Computed values

* CaPdAs (#109): r2SCAN+rVV10 heat of formation -1.05 eV atom⁻¹
* LaRh2AsP (#129): DFT (r2SCAN) size of the As NMR quadrupolar coupling CQ 76.1 MHz, As NQR frequency ν_NQR (highest line) 38.1 MHz, EFG Vzz (P) -1.07 ×10²¹ V/m², P-site field-gradient asymmetry parameter 0.00